Computed values

Mg2Pd3In5 (space group Cmc21) was studied in r2SCAN, where its formation energy per atom equals -0.4 eV/atom.